- PbFCl-type BaClF: HSE06 hybrid DFT volume of the conventional unit cell 141.5 Å³, number of formula units Z 2
- Ga2AlN3 (Imm2): PET-OMat-S (machine-learned potential) volume of the conventional unit cell 136.5 Å³, number of atoms in the cell 12